First-principles data

Compound & Space group & System & Method & Remark & Result \\
\hline
quartz (SiO$_2$) & P3$_2$21, #154 & B-Mg pair (BSi–MgSi) & HSE06 hybrid DFT & B_Si–Mg_Si(-3) may not be converged & binding energy (Fermi level at the conduction band minimum, energy cost of separating the pair) -1.86 eV \\
monoclinic HfO2 & P21/c & Sn on Hf's site next to Ti on Hf's site & HSE06 hybrid DFT & - & binding energy (($\mathrm{Sn_{Hf}}$–$\mathrm{Ti_{Hf}}$)$^{+1}$ formed from $\mathrm{Sn_{Hf}}^{0}$ + $\mathrm{Ti_{Hf}}^{+1}$, energy cost of separating the pair) 0.08 eV; binding energy (($\mathrm{Sn_{Hf}}$–$\mathrm{Ti_{Hf}}$)$^{0}$ formed from $\mathrm{Sn_{Hf}}^{0}$ + $\mathrm{Ti_{Hf}}^{0}$, energy cost of separating the pair) 0.04 eV; binding energy (($\mathrm{Sn_{Hf}}$–$\mathrm{Ti_{Hf}}$)$^{-1}$ formed from $\mathrm{Sn_{Hf}}^{0}$ + $\mathrm{Ti_{Hf}}^{-1}$, energy cost of separating the pair) 0.05 eV; binding energy (($\mathrm{Sn_{Hf}}$–$\mathrm{Ti_{Hf}}$)$^{-3}$ formed from $\mathrm{Sn_{Hf}}^{-2}$ + $\mathrm{Ti_{Hf}}^{-1}$, energy cost of separating the pair) -0.15 eV \\